Calculated properties

## Sr-In-Al compound Sr₃In₄Al₂ (No. 12)
r²SCAN results
elastic tensor component C46: -5.7 GPa

## FeCrF7 (I4/m)
derived from the RPA on the spins' coupling (on r2SCAN+U's orbitals) results
RPA energy of the ferromagnetic state relative to the most stable antiparallel order: 47 meV per magnetic atom